Calculations on the (010) surface of CsErSiS4 (P212121) (ending in half a plane of S over S, from the bulk band edges) with r²SCAN+rVV10 (remark: 4f levels left out) yield an E_vac − E_VBM of 6.18 eV. With HSE06 hybrid DFT, we obtain for the (100) surface of Ba2UCuO6 (I4/m) (11.4 Å film) an E_vac − E_VBM of 5.56 eV. With DFT-LDA, we obtain for the (100) surface of Al4PAs2Sb (I-42m) (8.6 Å film) an E_vac − E_VBM of 5.05 eV. Calculations on a (0001)-oriented surface of rhombohedral antimony tritelluride (outermost layer Te, subsurface Sb, from the bulk band edges) with r²SCAN+rVV10 yield an E_vac − E_VBM of 4.64 eV.